Simulation summary

Within HSE06+SOC, rhombohedral Y₃In₃ZrSe₈ (#166) is found to have a undoped conductivity over relaxation time (300 K) of 0.00017 ×10¹⁸ per Ω m s, a undoped conductivity over relaxation time (600 K) of 0.046 ×10¹⁸ per Ω m s and a undoped conductivity over relaxation time (900 K) of 0.37 ×10¹⁸ per Ω m s. Within HSE06+SOC, trigonal CdZn₃O₄ (#156) is found to have a undoped conductivity over relaxation time (900 K) of 0.00023 ×10¹⁸ per Ω m s. Within HSE06+SOC, orthorhombic AgInSeS (#24) is found to have a undoped conductivity over relaxation time (900 K) of 0.0026 ×10¹⁸ per Ω m s. Within HSE06+SOC, Cd3Zn2TeSe4 (Imm2) is found to have a undoped conductivity over relaxation time (a, 900 K) of 0.0037 ×10¹⁸ per Ω m s, a undoped conductivity over relaxation time (b, 900 K) of 0.0023 ×10¹⁸ per Ω m s and a undoped conductivity over relaxation time (c, 900 K) of 0.0025 ×10¹⁸ per Ω m s. tetragonal InTe (#140) was studied in r²SCAN+SOC (remark: The undoped crystal's own electrons and holes change the coefficient by 10 μV/K or more up to 10¹⁹ per cm³ at 300 K, up to 10²⁰ at 600 K and up to 10²⁰ at 900 K, and the second set's often at heavier doping and lower temperature too. Those values, of which some even have their sign reversed, hang on the overlap, and on giving electrons and holes the same relaxation time. r2SCAN can close a real gap. HSE06 gives these bands a gap of 0.15 eV), where its undoped conductivity over relaxation time (300 K) equals 2.8 ×10¹⁸ per Ω m s, its undoped conductivity over relaxation time (600 K) equals 5.7 ×10¹⁸ per Ω m s and its undoped conductivity over relaxation time (900 K) equals 9.2 ×10¹⁸ per Ω m s. Within HSE06+SOC, monoclinic IrP₂ (#14) is found to have a undoped conductivity over relaxation time (600 K) of 7.1e-05 ×10¹⁸ per Ω m s and a undoped conductivity over relaxation time (900 K) of 0.0062 ×10¹⁸ per Ω m s. orthorhombic Ca₂AgSi₃ (#69) was studied in HSE06+SOC, where its undoped conductivity over relaxation time (a, 300 K) equals 130 ×10¹⁸ per Ω m s, its undoped conductivity over relaxation time (a, 600 K) equals 130 ×10¹⁸ per Ω m s, its undoped conductivity over relaxation time (a, 900 K) equals 130 ×10¹⁸ per Ω m s, its undoped conductivity over relaxation time (b, 300 K) equals 64 ×10¹⁸ per Ω m s, its undoped conductivity over relaxation time (b, 600 K) equals 64 ×10¹⁸ per Ω m s and its undoped conductivity over relaxation time (b, 900 K) equals 64 ×10¹⁸ per Ω m s. Within HSE06+SOC, tetragonal Ba₅Sb₂O₂ (#123) is found to have a undoped conductivity over relaxation time (a, 600 K) of 0.0028 ×10¹⁸ per Ω m s, a undoped conductivity over relaxation time (a, 900 K) of 0.046 ×10¹⁸ per Ω m s, a undoped conductivity over relaxation time (c, 600 K) of 0.0037 ×10¹⁸ per Ω m s and a undoped conductivity over relaxation time (c, 900 K) of 0.066 ×10¹⁸ per Ω m s. rhombohedral Ba₂RhTeO₆ (#166) was studied in r²SCAN+SOC (remark: The undoped crystal's own electrons and holes change the coefficient by 10 μV/K or more up to 10¹⁸ per cm³ at 900 K, and the second set's often at heavier doping and lower temperature too. Those values hang on the gap, and on giving electrons and holes the same relaxation time. r2SCAN usually makes a gap too narrow. HSE06 gives these bands a gap of 1.47 eV), where its undoped conductivity over relaxation time (a, 600 K) equals 0.0042 ×10¹⁸ per Ω m s, its undoped conductivity over relaxation time (a, 900 K) equals 0.11 ×10¹⁸ per Ω m s, its undoped conductivity over relaxation time (c, 600 K) equals 0.00080 ×10¹⁸ per Ω m s and its undoped conductivity over relaxation time (c, 900 K) equals 0.015 ×10¹⁸ per Ω m s. Within r²SCAN+SOC, ZrCu2P2 (P-3m1) (remark: The undoped crystal's own electrons and holes change the coefficient by 10 μV/K or more up to 10²¹ per cm³ at 300 K, up to 10²¹ at 600 K and up to 10²¹ at 900 K, and the second set's often at heavier doping and lower temperature too. Those values, of which some even have their sign reversed, hang on the overlap, and on giving electrons and holes the same relaxation time. r2SCAN can close a real gap. HSE06 gives these bands no gap) is found to have a undoped conductivity over relaxation time (300 K) of 150 ×10¹⁸ per Ω m s, a undoped conductivity over relaxation time (600 K) of 150 ×10¹⁸ per Ω m s and a undoped conductivity over relaxation time (900 K) of 150 ×10¹⁸ per Ω m s. Within HSE06+SOC, LaMgCuP2 (P3m1) is found to have a undoped conductivity over relaxation time (600 K) of 0.00040 ×10¹⁸ per Ω m s and a undoped conductivity over relaxation time (900 K) of 0.022 ×10¹⁸ per Ω m s. Within r²SCAN+SOC, α-ZrI2 (P21/m) (remark: The undoped crystal's own electrons and holes change the coefficient by 10 μV/K or more up to 10¹⁸ per cm³ at 300 K, up to 10²⁰ at 600 K and up to 10²⁰ at 900 K, and the second set's often at heavier doping and lower temperature too. Those values, of which some even have their sign reversed, hang on the gap, and on giving electrons and holes the same relaxation time. r2SCAN usually makes a gap too narrow) is found to have a undoped conductivity over relaxation time (best conducting, 300 K) of 0.029 ×10¹⁸ per Ω m s, a undoped conductivity over relaxation time (best conducting, 600 K) of 1.1 ×10¹⁸ per Ω m s, a undoped conductivity over relaxation time (best conducting, 900 K) of 5.0 ×10¹⁸ per Ω m s, a undoped conductivity over relaxation time (second, 300 K) of 0.017 ×10¹⁸ per Ω m s, a undoped conductivity over relaxation time (second, 600 K) of 0.58 ×10¹⁸ per Ω m s and a undoped conductivity over relaxation time (second, 900 K) of 2.0 ×10¹⁸ per Ω m s. tetragonal BaMgSi (#129) was studied in HSE06+SOC, where its undoped conductivity over relaxation time (300 K) equals 25 ×10¹⁸ per Ω m s, its undoped conductivity over relaxation time (600 K) equals 26 ×10¹⁸ per Ω m s and its undoped conductivity over relaxation time (900 K) equals 29 ×10¹⁸ per Ω m s. Within HSE06+SOC, orthorhombic CuAlZrS₄ (#74) is found to have a undoped conductivity over relaxation time (a, 600 K) of 0.0016 ×10¹⁸ per Ω m s, a undoped conductivity over relaxation time (a, 900 K) of 0.051 ×10¹⁸ per Ω m s, a undoped conductivity over relaxation time (b, 600 K) of 0.00090 ×10¹⁸ per Ω m s, a undoped conductivity over relaxation time (b, 900 K) of 0.031 ×10¹⁸ per Ω m s, a undoped conductivity over relaxation time (c, 600 K) of 0.00067 ×10¹⁸ per Ω m s and a undoped conductivity over relaxation time (c, 900 K) of 0.021 ×10¹⁸ per Ω m s. BaTeSe (Imm2) was studied in HSE06+SOC, where its undoped conductivity over relaxation time (c, 300 K) equals 1.9 ×10¹⁸ per Ω m s, its undoped conductivity over relaxation time (c, 600 K) equals 1.9 ×10¹⁸ per Ω m s and its undoped conductivity over relaxation time (c, 900 K) equals 1.9 ×10¹⁸ per Ω m s. Ba4Bi2O (P21/m) was studied in HSE06+SOC, where its undoped conductivity over relaxation time (best conducting, 300 K) equals 7.9e-06 ×10¹⁸ per Ω m s, its undoped conductivity over relaxation time (best conducting, 600 K) equals 0.0083 ×10¹⁸ per Ω m s, its undoped conductivity over relaxation time (best conducting, 900 K) equals 0.11 ×10¹⁸ per Ω m s, its undoped conductivity over relaxation time (second, 300 K) equals 6.1e-06 ×10¹⁸ per Ω m s, its undoped conductivity over relaxation time (second, 600 K) equals 0.0065 ×10¹⁸ per Ω m s and its undoped conductivity over relaxation time (second, 900 K) equals 0.082 ×10¹⁸ per Ω m s. ZnSb2 (P21/c) was studied in r²SCAN+SOC (remark: The undoped crystal's own electrons and holes change the coefficient by 10 μV/K or more up to 10¹⁸ per cm³ at 600 K and up to 10¹⁹ at 900 K, and the second set's often at heavier doping and lower temperature too. Those values hang on the gap, and on giving electrons and holes the same relaxation time. r2SCAN usually makes a gap too narrow. HSE06 gives these bands a gap of 0.80 eV), where its undoped conductivity over relaxation time (third, 300 K) equals 2.3e-05 ×10¹⁸ per Ω m s, its undoped conductivity over relaxation time (third, 600 K) equals 0.0090 ×10¹⁸ per Ω m s and its undoped conductivity over relaxation time (third, 900 K) equals 0.085 ×10¹⁸ per Ω m s. wurtzite-stannite Cu₂HgGeS₄ was studied in HSE06+SOC, where its undoped conductivity over relaxation time (a, 900 K) equals 0.0044 ×10¹⁸ per Ω m s, its undoped conductivity over relaxation time (b, 900 K) equals 0.0037 ×10¹⁸ per Ω m s and its undoped conductivity over relaxation time (c, 900 K) equals 0.0044 ×10¹⁸ per Ω m s. triclinic Ba₂Se₃S (#1) was studied in HSE06+SOC, where its undoped conductivity over relaxation time (900 K) equals 0.00098 ×10¹⁸ per Ω m s. monoclinic BiCdSe₂I (#12) was studied in HSE06+SOC, where its undoped conductivity over relaxation time (900 K) equals 0.00060 ×10¹⁸ per Ω m s. Within HSE06 hybrid DFT, rhombohedral TlSmSe₂ (#166) is found to have a undoped conductivity over relaxation time (900 K) of 0.00030 ×10¹⁸ per Ω m s. orthorhombic CuInSeS (#24) was studied in r²SCAN+SOC (remark: The undoped crystal's own electrons and holes change the coefficient by 10 μV/K or more up to 10¹⁸ per cm³ at 300 K, up to 10¹⁹ at 600 K and up to 10²⁰ at 900 K, and the second set's often at heavier doping and lower temperature too. Those values, of which some even have their sign reversed, hang on the gap, and on giving electrons and holes the same relaxation time. r2SCAN usually makes a gap too narrow. HSE06 gives these bands a gap of 0.97 eV), where its undoped conductivity over relaxation time (a, 300 K) equals 0.035 ×10¹⁸ per Ω m s, its undoped conductivity over relaxation time (a, 600 K) equals 0.55 ×10¹⁸ per Ω m s, its undoped conductivity over relaxation time (a, 900 K) equals 1.7 ×10¹⁸ per Ω m s, its undoped conductivity over relaxation time (b, 300 K) equals 0.038 ×10¹⁸ per Ω m s, its undoped conductivity over relaxation time (b, 600 K) equals 0.60 ×10¹⁸ per Ω m s and its undoped conductivity over relaxation time (b, 900 K) equals 1.8 ×10¹⁸ per Ω m s. tetragonal BaHfN₂ (#129) was studied in r²SCAN+SOC, where its undoped conductivity over relaxation time (a, 900 K) equals 0.00092 ×10¹⁸ per Ω m s and its undoped conductivity over relaxation time (c, 900 K) equals 4.5e-05 ×10¹⁸ per Ω m s. monoclinic Au₂P₃ (#12) was studied in r²SCAN+SOC (remark: The undoped crystal's own electrons and holes change the coefficient by 10 μV/K or more up to 10²⁰ per cm³ at 300 K, up to 10²⁰ at 600 K and up to 10²⁰ at 900 K, and the second set's often at heavier doping and lower temperature too. Those values hang on the overlap, and on giving electrons and holes the same relaxation time. r2SCAN can close a real gap. HSE06 gives these bands no gap), where its undoped conductivity over relaxation time (third, 300 K) equals 3.7 ×10¹⁸ per Ω m s, its undoped conductivity over relaxation time (third, 600 K) equals 4.4 ×10¹⁸ per Ω m s and its undoped conductivity over relaxation time (third, 900 K) equals 5.8 ×10¹⁸ per Ω m s. Within r²SCAN+SOC, Sb2Se3 (C2/m) (remark: The undoped crystal's own electrons and holes change the coefficient by 10 μV/K or more up to 10¹⁸ per cm³ at 600 K and up to 10¹⁹ at 900 K, and the second set's often at heavier doping and lower temperature too. Those values, of which some even have their sign reversed, hang on the gap, and on giving electrons and holes the same relaxation time. r2SCAN usually makes a gap too narrow. HSE06 gives these bands a gap of 0.75 eV) is found to have a undoped conductivity over relaxation time (300 K) of 4.9e-05 ×10¹⁸ per Ω m s, a undoped conductivity over relaxation time (600 K) of 0.039 ×10¹⁸ per Ω m s and a undoped conductivity over relaxation time (900 K) of 0.50 ×10¹⁸ per Ω m s. rhombohedral CuGeAsS (#160) was studied in r²SCAN+SOC (remark: The undoped crystal's own electrons and holes change the coefficient by 10 μV/K or more up to 10²⁰ per cm³ at 300 K, up to 10²⁰ at 600 K and up to 10²¹ at 900 K, and the second set's often at heavier doping and lower temperature too. Those values, of which some even have their sign reversed, hang on the overlap, and on giving electrons and holes the same relaxation time. r2SCAN can close a real gap. HSE06 gives these bands a gap of 0.40 eV), where its undoped conductivity over relaxation time (300 K) equals 4.7 ×10¹⁸ per Ω m s, its undoped conductivity over relaxation time (600 K) equals 10 ×10¹⁸ per Ω m s and its undoped conductivity over relaxation time (900 K) equals 18 ×10¹⁸ per Ω m s. costibite CoSbS was studied in HSE06+SOC, where its undoped conductivity over relaxation time (a, 300 K) equals 3.1e-05 ×10¹⁸ per Ω m s, its undoped conductivity over relaxation time (a, 600 K) equals 0.030 ×10¹⁸ per Ω m s, its undoped conductivity over relaxation time (a, 900 K) equals 0.42 ×10¹⁸ per Ω m s, its undoped conductivity over relaxation time (b, 300 K) equals 1.8e-05 ×10¹⁸ per Ω m s, its undoped conductivity over relaxation time (b, 600 K) equals 0.016 ×10¹⁸ per Ω m s and its undoped conductivity over relaxation time (b, 900 K) equals 0.20 ×10¹⁸ per Ω m s. Within HSE06+SOC, rhombohedral Bi₃O₃S (#148) is found to have a undoped conductivity over relaxation time (a, 300 K) of 52 ×10¹⁸ per Ω m s, a undoped conductivity over relaxation time (a, 600 K) of 58 ×10¹⁸ per Ω m s, a undoped conductivity over relaxation time (a, 900 K) of 62 ×10¹⁸ per Ω m s, a undoped conductivity over relaxation time (c, 300 K) of 36 ×10¹⁸ per Ω m s, a undoped conductivity over relaxation time (c, 600 K) of 42 ×10¹⁸ per Ω m s and a undoped conductivity over relaxation time (c, 900 K) of 46 ×10¹⁸ per Ω m s. orthorhombic SrSn₄Te₅ (#71) was studied in HSE06+SOC, where its undoped conductivity over relaxation time (c, 300 K) equals 4.2e-05 ×10¹⁸ per Ω m s, its undoped conductivity over relaxation time (c, 600 K) equals 0.014 ×10¹⁸ per Ω m s and its undoped conductivity over relaxation time (c, 900 K) equals 0.14 ×10¹⁸ per Ω m s. Within r²SCAN+SOC, orthorhombic MgHgTe₂ (#31) (remark: The undoped crystal's own electrons and holes change the coefficient by 10 μV/K or more up to 10¹⁸ per cm³ at 900 K, and the second set's often at heavier doping and lower temperature too. Those values hang on the gap, and on giving electrons and holes the same relaxation time. r2SCAN usually makes a gap too narrow. HSE06 gives these bands a gap of 1.14 eV) is found to have a undoped conductivity over relaxation time (a, 600 K) of 0.0013 ×10¹⁸ per Ω m s, a undoped conductivity over relaxation time (a, 900 K) of 0.036 ×10¹⁸ per Ω m s, a undoped conductivity over relaxation time (b, 600 K) of 0.00081 ×10¹⁸ per Ω m s, a undoped conductivity over relaxation time (b, 900 K) of 0.022 ×10¹⁸ per Ω m s, a undoped conductivity over relaxation time (c, 600 K) of 0.00083 ×10¹⁸ per Ω m s and a undoped conductivity over relaxation time (c, 900 K) of 0.023 ×10¹⁸ per Ω m s. MoN2 (P63/mmc) was studied in r²SCAN+SOC (remark: The undoped crystal's own electrons and holes change the coefficient by 10 μV/K or more up to 10¹⁸ per cm³ at 900 K, and the second set's often at heavier doping and lower temperature too. Those values hang on the gap, and on giving electrons and holes the same relaxation time. r2SCAN usually makes a gap too narrow. HSE06 gives these bands a gap of 1.50 eV), where its undoped conductivity over relaxation time (600 K) equals 0.00018 ×10¹⁸ per Ω m s and its undoped conductivity over relaxation time (900 K) equals 0.015 ×10¹⁸ per Ω m s. triclinic Ba₃(PSe₄)(PO₄) (#2) was studied in r²SCAN+SOC, where its undoped conductivity over relaxation time (900 K) equals 0.00011 ×10¹⁸ per Ω m s.